Within DFT (r2SCAN), Hf3Ni2Cu (space group Cmmm) is found to have a DOS(E_F) of 0.89 per eV per atom.